| crystal | symmetry | case | method | result |
|---|---|---|---|---|
| TiO2(100) (P4_2/mnm)/orthorhombic SrSi6N8(100) heterojunction | - | - | r2SCAN+rVV10 with HSE06 band edges | valence offset (film less substrate) -1.67 eV; conduction offset (film less substrate) -2.74 eV |
| YPdAl | Pnma | (001) surface, 7.7 Å film | MS1 | work function 3.17 eV |
| As4In5P | #119 | - | LDA | formation energy -0.21 eV/atom |
| 2H-AlN | - | Hf-Y pair (Hf(Al)–Y(Al)) | HSE06 | transition level above valence band (+1/0) 4.54 eV; transition level below conduction band (+1/0) 1.06 eV; transition level above valence band (0/-1) 5.17 eV; transition level below conduction band (0/-1) 0.43 eV |
| InO3Y | #62 | - | r2SCAN | electrons per atom (filled shells, O 2p) 5.0; band centre from the valence band top (filled shells, O 2p) -1.74 eV |
| C10H7N3 | #2 | - | r2SCAN+rVV10 | formation energy 0.07 eV/atom |
| Ba3FeO9Ta2 | #164 | - | r2SCAN+U | free path beyond which half of the heat is carried at 300 K by the Boltzmann equation in r2SCAN+U 25.3 nm; share of the heat-carrying phonons' scattering that is by four-phonon collisions at 300 K by the Boltzmann equation in r2SCAN+U 1.8 %; rise in the lattice thermal conductivity in r2SCAN+U at 300 K with one isotope of each element 0.3 % |
| O3SrZn2 | #36 | - | r2SCAN, quasi-harmonic to first order | mean linear thermal expansion at 300 K by r2SCAN 5.1 10⁻⁶/K; mean linear thermal expansion from 300 to 1000 K by r2SCAN 6.5 10⁻⁶/K; mean Grüneisen parameter at 300 K by r2SCAN 0.71; thermal pressure coefficient at 300 K by r2SCAN 1.71 MPa/K; thermal expansion along a at 300 K by r2SCAN 3.1 10⁻⁶/K; thermal expansion along b at 300 K by r2SCAN -3.3 10⁻⁶/K |
| MgNi2P2 | I4/mmm | - | r2SCAN | elastic constant (C11) 229 GPa; elastic constant (C12) 72.8 GPa; elastic constant (C13) 112 GPa; elastic constant (C33) 270 GPa; elastic constant (C44) 42.3 GPa; elastic constant (C66) 22.4 GPa |
| LaRhPF | P4/nmm | - | r2SCAN | wavelength (dip in reflectance) 510 nm; reflectance (dip in reflectance) 37 % |
| cubic InP(110) on a monoclinic HfS3(001) substrate | - | - | r2SCAN+rVV10 | work of separation 0.238 J/m²; shortest distance across 3.26 Å; interface dipole 0.180 eV |
| Ag2Zn3Al3 | R32 | - | HSE06 | theoretical band gap 0.00 eV |